First-principles data

We ran r2SCAN+rVV10 on cubic Y4PtTe3 [Pm-3m] and found that its volume of the conventional unit cell is 222.2 Å³ and its number of formula units Z is 1.

We ran r2SCAN meta-GGA on Ge3MoO9 [P1] and found that its unit-cell volume (Z = 1) is 156.5 Å³.

When orthorhombic MgLa3O [Pmmm] is calculated with HISS, the unit cell volume is 139.3 Å³ and the number of atoms in the cell is 5.

When trigonal TaVN2 [P3m1] is calculated with PET-MAD-S 1.6 (machine-learned potential), the unit cell volume is 92.97 Å³ and the number of atoms in the cell is 8.

We ran MACE-MPA-0 (machine-learned potential) on C15 HfNi2 [Fd-3m] and found that its volume of the conventional unit cell (Z = 8) is 333.3 Å³.

We ran DFT (PBEsol) on orthorhombic Bi4SeTe5 [Imm2] and found that its cell volume V is 630.7 Å³ and its number of atoms in the cell is 20.

When tetragonal Au3PtGa4 [P4/mmm] is calculated with HSE06 hybrid DFT, the volume of the conventional unit cell (8 atoms) is 133.6 Å³.

We ran PET-OMAD-S (machine-learned potential) on dolomite-type SrB2SnO6 [R-3] and found that its unit cell volume (hexagonal axes) is 356.3 Å³ and its number of formula units Z is 3.

We ran r2SCAN meta-GGA on hexagonal HoPdSb [P6_3mc] and found that its volume of the unit cell (6 atoms) is 133.0 Å³ and its volume per atom is 22.16 Å³.

When Cu3ScAl2O6 [C2/m] is calculated with DFT (PBEsol), the cell volume (24 atoms) is 258.5 Å³ and the volume per atom is 10.77 Å³.

We ran SevenNet-l3i5 (machine-learned potential) on trigonal YZn2O6 [P-31m] (remark: doubtful: it relaxed to a cell whose proportions differ from the given one's by over 8%) and found that its unit cell volume (Z = 1) is 111.9 Å³.

When Y2Cu2Ga [Immm] is calculated with r2SCAN meta-GGA, the cell volume is 195.6 Å³, the number of atoms in the cell is 10 and the volume per atom is 19.56 Å³.